Crystal & Space group & Theory & Remark & Total magnetic moment per formula unit [μB] \\
\hline
NbCu₂AgSe₄ & I-42m & vdW-DF-cx & - & 0.00 \\
ThRu2B2 & Fddd & r2SCAN & - & 0.00 \\
VTlAsO₆ & C2 & r2SCAN & - & 0.00 \\
PtSrSi & P2₁/c & r2SCAN & - & 0.00 \\
Rh₂Lu Laves phase & - & SCAN & - & 0.00 \\
PdCs₂Sb₂ & Cmcm & r2SCAN+rVV10 & - & 0.00 \\
CoWB₃ & Cmcm & r2SCAN & - & 0.00 \\
La₃CS₂ & C2/m & r2SCAN & - & 0.00 \\
barium manganese arsenide & I4/mmm & vdW-DF-cx & in its own antiferromagnetic order & 0.00 \\
SnPt₂Cr & Fm-3m & HLE17 & not the ground state & 4.33 \\
Co₇LiO₈ & R-3m & PBE & another spin order may be lower & 3.18 \\
IClO4 & C2/c & r2SCAN+D4 & - & 0.00 \\
GaZnLi₂ & F-43m & r2SCAN & - & 0.00 \\
TaRuAgO₆ & P312 & r2SCAN & - & 2.00 \\
HgCoTi₄ & P4/mmm & WC & - & 0.29 \\
hexaiododisilane & R-3 & r2SCAN+D4 & - & 0.00 \\
ScAg₂SbO₅ & Pnna & r2SCAN+rVV10 & - & 0.00 \\
TaTe & P-6m2 & r2SCAN & - & 0.00 \\
UNI & P4/nmm & LDA & - & 2.00 \\
BaLa4Cu5O15 & P4/m & r2SCAN & - & 0.00 \\
L21 InMnCu₂ & - & r2SCAN & - & 4.02 \\
TaAl₃N₄ & P6₃/mmc & r2SCAN & - & 0.00 \\
MnCaC & P4/nmm & r2SCAN & - & 0.00 \\
PtVSSe₃ & P3m1 & LDA & another spin order may be lower & 1.22 \\